crystal & symmetry & theory & E_hull [meV per atom] & atomisation energy per atom [eV per atom] & DOS at EF [per eV per atom] & unenhanced Sommerfeld coefficient γ [mJ/(mol K²)] & theoretical density [g/cm^3] & spin-orbit-corrected formation energy per atom [eV per atom] & experiment \\
\hline
USiSe & I4/mmm, No. 139 & r2SCAN meta-GGA & 83 & 5.22 & 0.71 & 5.01 & 8.79 & -1.016 & USiSe (tetragonal, P4/nmm): density = 8.98 g/cm³ (X-ray density) \\
strontium calcium bismuth fluoride SrCaBiF2 & I4mm, No. 107 & r2SCAN meta-GGA & 13 & 4.52 & 0.13 & 1.55 & 5.66 & -2.944 & - \\